Q: What does a photodiode's simulation (drift-diffusion, with HSE06's gap and AMSET on r2SCAN's bands) give for Ba7TiN6 in Pbcn?
A: The photodiode 3 dB bandwidth is 0.83 GHz, the bandwidth-efficiency product is 0.83 GHz, the J<sub>sat</sub> is 149.1 A/cm² and the QE at 355 nm is 100 %.

Task: estimate the a photodiode's simulation (drift-diffusion, with HSE06's gap and AMSET on r2SCAN's bands) result for Rb<sub>5</sub>TaTl<sub>2</sub>As<sub>4</sub> in Pnma (remark: for evenly absorbed light, since the calculation absorbs none).
Answer: photodiode 3 dB bandwidth 0.34 GHz and J<sub>sat</sub> 131.8 A/cm²

Task: estimate the a photodiode's simulation (drift-diffusion, with HSE06's gap and AMSET on r2SCAN's bands) result for AuScS2 in R-3m (wavelength: 700, thickness: 2000, diameter: 50, bias: 3, gap: HSE06, bands: semilocal) (remark: for evenly absorbed light, since the calculation absorbs none).
Answer: photodiode 3 dB bandwidth 3.49 GHz and J<sub>sat</sub> 509.6 A/cm²

Q: What does a photodiode's simulation (drift-diffusion from r2SCAN and HSE06, with an input set by hand) give for barium tetragermanate in P321 (wavelength: 193, thickness: 2000, diameter: 50, bias: 3, gap: HSE06, bands: semilocal, shift: 0.98) (remark: with an input set by hand)?
A: The photodiode 3 dB bandwidth is 0.24 GHz, the QE at 193 nm is 85 %, the bandwidth-efficiency product is 0.20 GHz and the J<sub>sat</sub> is 99.1 A/cm².

Task: estimate the a photodiode's simulation (drift-diffusion, with HSE06's gap and carriers and r2SCAN+rVV10's spectrum) result for Ba<sub>4</sub>BiAsO in I4mm.
Answer: photodiode 3 dB bandwidth 4.02 GHz, bandwidth-efficiency product 4.02 GHz, J<sub>sat</sub> 605.7 A/cm² and QE at 850 nm 100 %